Simulation summary

When C22H16N2O2 (P-1) is calculated with r2SCAN+rVV10, the C45 is -1.1 GPa, the C46 is 0.5 GPa and the C56 is 1.5 GPa.

We ran r²SCAN on Ba3Pd2Al9 (#71) and found that its C11 is 124 GPa, its C12 is 37.8 GPa, its C13 is 33.4 GPa, its C22 is 74.7 GPa, its C23 is 15.2 GPa and its C33 is 134 GPa.

We ran r2SCAN+U and HSE06 on Li3CrO4 (#19) and found that its C11 is 81.8 GPa, its C12 is 47.9 GPa, its C13 is 44.3 GPa, its C22 is 116 GPa, its C23 is 61.9 GPa and its C33 is 114 GPa.

When Na4CoTeO6 (#13) is calculated with r2SCAN+U, the C46 is -13.3 GPa.

We ran r2SCAN+rVV10 and r2SCAN on ordered Cd0.25Zn0.75Se (#38) and found that its C11 is 101 GPa, its C12 is 33.9 GPa, its C13 is 52.7 GPa, its C22 is 104 GPa, its C23 is 54.7 GPa and its C33 is 83.6 GPa.

When K2C2O4·H2O (C2/c) is calculated with r²SCAN, the C46 is -6.2 GPa.

When Ta2Ni3 (#129) is calculated with r²SCAN, the C11 is 308 GPa, the C12 is 217 GPa, the C13 is 164 GPa, the C33 is 384 GPa, the C44 is 97.5 GPa and the C66 is 139 GPa.

We ran r2SCAN+U on Na4FeO3 (#9) and found that its C11 is 79.3 GPa, its C12 is 40.1 GPa, its C13 is 35.3 GPa, its C22 is 93.5 GPa, its C23 is 33.0 GPa and its C33 is 76.2 GPa.